DFT results

Cd3ZnTe4 [P-43m]; PET-OMAD-S (machine-learned potential); volume of the conventional unit cell (8 atoms) 260.6 Å³
VCrCoPt [Pmmm]; DFT (r2SCAN); unit cell volume (4 atoms) 53.44 Å³; volume per atom 13.36 Å³
CuSeF [Pmn21]; DFT (r2SCAN); conventional cell volume 90.72 Å³; number of formula units Z 2; volume per atom 15.12 Å³
L21 Pd$_{2}$HfGa; PBE+D3; volume of the conventional unit cell (16 atoms) 257.0 Å³; volume per atom 16.06 Å³